Computed values

When BaNiZnBr6 in P312 is calculated with r2SCAN meta-GGA, the unit cell volume is 276.3 Å³ and the number of formula units Z is 1.
We ran vdW-DF2 on IrNiSr₂ in R3m, rhombohedral and found that its cell volume (hexagonal axes) is 389.0 Å³ and its number of formula units Z is 3.